Simulation summary

Compound  Symmetry  Theory  Mean clamped-ion dielectric constant  Directionally averaged long-wavelength refractive index  Optical birefringence (extraordinary minus ordinary)  expt.
ordered Zr0.5Ti0.5O2  I4_1md  PBEsol  6.403  2.530  0.174  Zr0.5Ti0.5O2 (Pbcn): refractive index 2.2 (film, at 500 nm)